Calculated properties

formula	space group	functional	result
B$_2$NAs	Cm	GFN1-xTB (tight binding)	volume of the conventional unit cell (Z = 6) 237.9 Å³
Ga$_5$AsSb$_4$	Imm2	MACE-MPA-0 (machine-learned potential)	conventional cell volume 571.3 Å³; number of formula units Z 2